DFT results

Task: estimate the r2SCAN+U result for TbCdCr2O8 (space group I-4m2).
Answer: nearest-neighbour bond length d(Cr–O) 1.65 angstrom, nearest-neighbour bond length d(Tb–O) 2.29 angstrom and nearest-neighbour bond length d(Cd–O) 2.34 angstrom